Calculated properties

crystal	symmetry	case	theory	result
Hf4CoGe	P4/mcc	-	r2SCAN	net magnetization 0.0 Bohr magnetons per atom
Al2AsP	P-4m2	holes	r2SCAN + spin-orbit coupling	thermopower at 900 K for a doping level of 1e+18 cm⁻³ 714 uV/K; thermopower at 900 K for a doping level of 1e+19 cm⁻³ 516 uV/K; thermopower at 900 K for a doping level of 1e+20 cm⁻³ 322 uV/K; thermopower at 900 K for a doping level of 1e+21 cm⁻³ 151 uV/K
TaBe3	R-3m	spin-unpolarized	r2SCAN	formation energy from the elements -0.3 eV atom⁻¹
Ti2Ni9In	P4/mmm	-	r2SCAN	formation energy from the elements -0.3 eV atom⁻¹
TiVInC	P-3m1	-	MS-PBEl	computed band gap 0.0 eV
Li2PdAg2	R-3m	-	r2SCAN	net magnetization 0.0 Bohr magnetons per atom
LaScC	Pmmn	-	r2SCAN+rVV10	reflectance at a wavelength of 450 nm 40 %; reflectance at a wavelength of 550 nm 42 %; reflectance at a wavelength of 633 nm 40 %; reflectance at a wavelength of 650 nm 40 %
fluorite CdF2	Fm-3m	-	r2SCAN	max. Γ phonon freq. (computed cell) 407.0 cm⁻¹